We ran Eliashberg theory (on r²SCAN's linear response, with PBEsol's spin-orbit correction) on niobium(IV) telluride in C2/m (spin-orbit: if heavy) and found that its r2SCAN-based isotropic Migdal–Eliashberg critical temperature corrected for spin-orbit interaction where applicable is 2.3 K, its superconducting transition temperature from anisotropic Eliashberg theory in r2SCAN, including any correction for spin-orbit coupling is 2.9 K, its r2SCAN e-ph coupling parameter λ (incl. SOC correction, if any) is 0.64, its logarithmic average phonon frequency ω_log in r2SCAN, including any spin-orbit correction is 11.1 meV, its γ (r2SCAN, with SOC correction if any) is 6.12 mJ/(mol K²) and its clean-limit λL (r2SCAN, SOC-corrected where applicable) is 99 nm.